First-principles data

Q: What does DFT-r2SCAN give for beta-AgGaO2 (remark: By 300 K the gap moves by over half of itself, which is too much for a theory of second order)?
A: The band edge's slope at 300 K (valence edge at a fixed lattice) is 0.90 meV/K, the band edge's zero point shift (valence edge at a fixed lattice) is 282 meV and the band edge's shift at 300 K (valence edge at a fixed lattice) is 475 meV.

Task: estimate the DFT-r2SCAN result for SeSn (#11) (remark: The slope is steeper than 3 meV/K, far beyond any that we have tested, so it's doubtful; By 300 K the gap moves by over half of itself, which is too much for a theory of second order).
Answer: band edge's slope at 300 K (valence edge at a fixed lattice) 1.57 meV/K, band edge's zero point shift (valence edge at a fixed lattice) 60 meV and band edge's shift at 300 K (valence edge at a fixed lattice) 482 meV

Q: What does DFT-r2SCAN give for orthorhombic GeMgN2?
A: The band edge's slope at 300 K (conduction edge at a fixed lattice) is -0.21 meV/K, the band edge's zero point shift (conduction edge at a fixed lattice) is -122 meV and the band edge's shift at 300 K (conduction edge at a fixed lattice) is -154 meV.

Q: What does DFT-r2SCAN give for GaAl7N8 (Cm)?
A: The band edge's slope at 300 K (conduction edge at a fixed lattice) is -0.22 meV/K, the band edge's zero point shift (conduction edge at a fixed lattice) is -163 meV and the band edge's shift at 300 K (conduction edge at a fixed lattice) is -194 meV.